- α-molybdenum disilicide (space group I4/mmm, tetragonal): r²SCAN ΔEf -0.47 eV per atom [measured: formation enthalpy -131.4 kJ/mol (298 K)]
- trigonal ZrSSe (space group P3m1, trigonal): r2SCAN+D3(BJ) electron effective mass m* 0.62 m₀
- Li4Pt3O8 (space group C2/m): r²SCAN ΔEf -1.27 eV per atom
- rhombohedral BiTeI (bismuth telluroiodide) (space group R3m, rhombohedral): r2SCAN+rVV10 ρ 6.60 g/cm^3, signed distance to the hull of all other phases (positive above) -28 meV per atom, cohesive energy Ec 2.58 eV per atom [measured: BiTeI (P3m1): density 6.91 g/cm³ (experimental density)]
- BaBi2Sb2O9 (space group I4/mmm): r²SCAN magnetic moment 0.00 μB per atom
- BaSrP2Se6 (space group P21), gap: HSE06, wavelength: 589, thickness: 500: r2SCAN+rVV10 with independent particles and HSE06's gap, at long wavelengths index of refraction n(λ → ∞) at the independent-particle level 2.44, zero-frequency birefringence at the independent-particle level 0.107
- orthorhombic EuNiO3 perovskite: r²SCAN ΔEf -2.17 eV per atom
- beta-ZrNiH (space group Cmcm, orthorhombic): r²SCAN ρ 7.30 g/cm^3, signed distance to the hull of all other phases (positive above) 82 meV per atom, cohesive energy Ec 4.68 eV per atom, density of states at the Fermi level 0.47 per eV per atom